Simulation summary

r2SCAN+rVV10 shifted to the HSE06 gap gives C10H9ClO2 (P-1) a calculated optical absorption onset relative to Eg of 0.06 eV, a direct absorption edge (α = 10 μm⁻¹) of 3.56 eV, an α_direct at λ = 589 nm of 0.00 per μm and an ideal PCE at 0.5 μm absorber thickness (direct transitions only) of 1.0 %. r2SCAN shifted to the HSE06 gap predicts that bismuth dioxide (C2/c) has a calculated optical absorption onset relative to Eg of 0.17 eV, a direct absorption edge (α = 10 μm⁻¹) of 2.94 eV, an α_direct at λ = 589 nm of 0.00 per μm and an ideal PCE at 0.5 μm absorber thickness (direct transitions only) of 11.2 %. r2SCAN+U shifted to the HSE06 gap gives NpNiErO6 (P-31c) (remark: 4f levels left out) a calculated optical absorption onset relative to Eg of 0.04 eV, a direct absorption edge (α = 10 μm⁻¹) of 3.42 eV, an α_direct at λ = 589 nm of 0.00 per μm and an ideal PCE at 0.5 μm absorber thickness (direct transitions only) of 7.2 %. r2SCAN shifted to the HSE06 gap gives FePSe (P21/c) a calculated optical absorption onset relative to Eg of 0.26 eV, a direct absorption edge (α = 10 μm⁻¹) of 1.40 eV, an α_direct at λ = 589 nm of 17 per μm and an ideal PCE at 0.5 μm absorber thickness (direct transitions only) of 23.7 %. r2SCAN shifted to the HSE06 gap gives PbNaRb2F6 (I4/m) a calculated optical absorption onset relative to Eg of 0.26 eV, a direct absorption edge (α = 10 μm⁻¹) of 1.54 eV, an α_direct at λ = 589 nm of 0.00 per μm and an ideal PCE at 0.5 μm absorber thickness (direct transitions only) of 6.3 %. r2SCAN shifted to the HSE06 gap predicts that ordered AgCd0.5Zn1.5GaS4 (P1) has a calculated optical absorption onset relative to Eg of 0.07 eV, a direct absorption edge (α = 10 μm⁻¹) of 4.11 eV, an α_direct at λ = 589 nm of 0.00 per μm and an ideal PCE at 0.5 μm absorber thickness (direct transitions only) of 8.1 %. r2SCAN+rVV10 shifted to the HSE06 gap predicts that ScPSe2S2 (P-1) has a calculated optical absorption onset relative to Eg of 0.30 eV, a direct absorption edge (α = 10 μm⁻¹) of 3.20 eV, an α_direct at λ = 589 nm of 0.00 per μm and an ideal PCE at 0.5 μm absorber thickness (direct transitions only) of 10.6 %. r2SCAN+U shifted to the HSE06 gap gives TcMnBaO6 (P312) a calculated optical absorption onset relative to Eg of 0.11 eV, a direct absorption edge (α = 10 μm⁻¹) of 2.92 eV, an α_direct at λ = 589 nm of 2.0 per μm and an ideal PCE at 0.5 μm absorber thickness (direct transitions only) of 14.5 %. r2SCAN+rVV10 shifted to the HSE06 gap predicts that CeKGeSe4 (P21) has a calculated optical absorption onset relative to Eg of 0.10 eV, a direct absorption edge (α = 10 μm⁻¹) of 4.02 eV, an α_direct at λ = 589 nm of 0.00 per μm and an ideal PCE at 0.5 μm absorber thickness (direct transitions only) of 6.6 %. r2SCAN+U shifted to the HSE06 gap predicts that dysprosium manganite (Pnma) (remark: 4f levels left out) has a calculated optical absorption onset relative to Eg of 0.77 eV, a direct absorption edge (α = 10 μm⁻¹) of 2.95 eV, an α_direct at λ = 589 nm of 0.018 per μm and an ideal PCE at 0.5 μm absorber thickness (direct transitions only) of 6.6 %. r2SCAN+rVV10 shifted to the HSE06 gap predicts that alpha-ZrNI (Pmmn) has a calculated optical absorption onset relative to Eg of 0.22 eV, a direct absorption edge (α = 10 μm⁻¹) of 3.78 eV, an α_direct at λ = 589 nm of 0.00 per μm and an ideal PCE at 0.5 μm absorber thickness (direct transitions only) of 13.9 %. r2SCAN shifted to the HSE06 gap gives RhInZnO4 (Imma) a calculated optical absorption onset relative to Eg of 0.77 eV, a direct absorption edge (α = 10 μm⁻¹) of 3.69 eV, an α_direct at λ = 589 nm of 0.00 per μm and an ideal PCE at 0.5 μm absorber thickness (direct transitions only) of 1.5 %. r2SCAN shifted to the HSE06 gap gives Nb3Ca2O8 (C2/m) a calculated optical absorption onset relative to Eg of 0.28 eV, a direct absorption edge (α = 10 μm⁻¹) of 1.56 eV, an α_direct at λ = 589 nm of 21 per μm and an ideal PCE at 0.5 μm absorber thickness (direct transitions only) of 24.4 %. r2SCAN shifted to the HSE06 gap gives CrInCdS4 (Imma) a calculated optical absorption onset relative to Eg of 0.33 eV, a direct absorption edge (α = 10 μm⁻¹) of 3.06 eV, an α_direct at λ = 589 nm of 0.00 per μm and an ideal PCE at 0.5 μm absorber thickness (direct transitions only) of 7.7 %. r2SCAN+rVV10 shifted to the HSE06 gap predicts that tin monoxide (Pca21) has a calculated optical absorption onset relative to Eg of 0.51 eV, a direct absorption edge (α = 10 μm⁻¹) of 3.42 eV, an α_direct at λ = 589 nm of 0.00 per μm and an ideal PCE at 0.5 μm absorber thickness (direct transitions only) of 5.7 %. r2SCAN shifted to the HSE06 gap gives AgGaO5Se (C2/c) a calculated optical absorption onset relative to Eg of 0.77 eV, a direct absorption edge (α = 10 μm⁻¹) of 4.69 eV, an α_direct at λ = 589 nm of 0.00 per μm and an ideal PCE at 0.5 μm absorber thickness (direct transitions only) of 3.2 %. r2SCAN+rVV10 shifted to the HSE06 gap predicts that OsLa6I10 (P-1) has a calculated optical absorption onset relative to Eg of 0.09 eV, a direct absorption edge (α = 10 μm⁻¹) of 2.01 eV, an α_direct at λ = 589 nm of 10 per μm and an ideal PCE at 0.5 μm absorber thickness (direct transitions only) of 20.7 %. r2SCAN+U shifted to the HSE06 gap predicts that Ni4CaO8 (R-3m) has a calculated optical absorption onset relative to Eg of 0.53 eV, a direct absorption edge (α = 10 μm⁻¹) of 2.79 eV, an α_direct at λ = 589 nm of 0.37 per μm and an ideal PCE at 0.5 μm absorber thickness (direct transitions only) of 13.6 %. r2SCAN+rVV10 shifted to the HSE06 gap gives InCuSiSe4 (I-4) a calculated optical absorption onset relative to Eg of 0.03 eV, a direct absorption edge (α = 10 μm⁻¹) of 2.85 eV, an α_direct at λ = 589 nm of 0.00 per μm and an ideal PCE at 0.5 μm absorber thickness (direct transitions only) of 17.4 %. r2SCAN+rVV10 shifted to the HSE06 gap predicts that Rb2Cu2ZrTe4 (C222) has a calculated optical absorption onset relative to Eg of 0.45 eV, a direct absorption edge (α = 10 μm⁻¹) of 2.57 eV, an α_direct at λ = 589 nm of 0.30 per μm and an ideal PCE at 0.5 μm absorber thickness (direct transitions only) of 14.6 %. r2SCAN+U+rVV10 shifted to the HSE06 gap gives VCl2F (C2/m) a calculated optical absorption onset relative to Eg of 0.00 eV, a direct absorption edge (α = 10 μm⁻¹) of 2.75 eV, an α_direct at λ = 589 nm of 0.00 per μm and an ideal PCE at 0.5 μm absorber thickness (direct transitions only) of 6.0 %. r2SCAN shifted to the HSE06 gap + SOC predicts that Pb2Cs3Br4Cl3 (Imm2) has a calculated optical absorption onset relative to Eg of 0.00 eV, a direct absorption edge (α = 10 μm⁻¹) of 3.12 eV, an α_direct at λ = 589 nm of 3.4 per μm and an ideal PCE at 0.5 μm absorber thickness (direct transitions only) of 25.3 %. r2SCAN shifted to the HSE06 gap gives NdLaS2F2 (P4mm) (remark: 4f levels left out) a calculated optical absorption onset relative to Eg of 0.62 eV, a direct absorption edge (α = 10 μm⁻¹) of 4.33 eV, an α_direct at λ = 589 nm of 0.00 per μm and an ideal PCE at 0.5 μm absorber thickness (direct transitions only) of 6.8 %. r2SCAN shifted to the HSE06 gap predicts that YSc2N3 (Immm) has a calculated optical absorption onset relative to Eg of 0.63 eV, a direct absorption edge (α = 10 μm⁻¹) of 1.87 eV, an α_direct at λ = 589 nm of 16 per μm and an ideal PCE at 0.5 μm absorber thickness (direct transitions only) of 15.3 %.